Computed values

- YScPdAg (space group P4mm): DFT-r2SCAN bandwidth of hyperbolic dispersion 0.00 eV, mean imaginary part of the interband dielectric function from 800 to 2500 nm 16
- Ni2 Si1 Zn1 (space group P4/mmm): DFT-r2SCAN bandwidth of hyperbolic dispersion 0.00 eV, mean imaginary part of the interband dielectric function from 800 to 2500 nm 25
- Sr3In3Sn8 (space group Immm): DFT-r2SCAN bandwidth of hyperbolic dispersion 0.00 eV, mean imaginary part of the interband dielectric function from 800 to 2500 nm 57
- In3 Ir2 Ni1 Y3 (space group P-62m): DFT-r2SCAN bandwidth of hyperbolic dispersion 0.00 eV, mean imaginary part of the interband dielectric function from 800 to 2500 nm 38
- La6CoZn2 (space group P-62m): DFT-r2SCAN bandwidth of hyperbolic dispersion 0.00 eV, mean imaginary part of the interband dielectric function from 800 to 2500 nm 64
- As1 C2 Ta3 (space group P63/mmc): DFT-r2SCAN bandwidth of hyperbolic dispersion 0.00 eV, mean imaginary part of the interband dielectric function from 800 to 2500 nm 55
- YCd3 (space group Cmcm): DFT-r2SCAN bandwidth of hyperbolic dispersion 0.00 eV, mean imaginary part of the interband dielectric function from 800 to 2500 nm 37
- SrCu4Al4 (space group I4/m): DFT-r2SCAN bandwidth of hyperbolic dispersion 0.00 eV, mean imaginary part of the interband dielectric function from 800 to 2500 nm 36
- Ag1 Cr1 Ti1 (space group P4/nmm): DFT-r2SCAN bandwidth of hyperbolic dispersion 0.00 eV, mean imaginary part of the interband dielectric function from 800 to 2500 nm 46
- P2 Ta2 V3 (space group C2/m): DFT-r2SCAN bandwidth of hyperbolic dispersion 0.00 eV, mean imaginary part of the interband dielectric function from 800 to 2500 nm 43
- In3 Pd1 Pt1 Sc3 (space group P-6): DFT-r2SCAN bandwidth of hyperbolic dispersion 0.00 eV, mean imaginary part of the interband dielectric function from 800 to 2500 nm 38
- Ba1 Cu1 (space group Pnma): DFT-r2SCAN bandwidth of hyperbolic dispersion 0.00 eV, mean imaginary part of the interband dielectric function from 800 to 2500 nm 31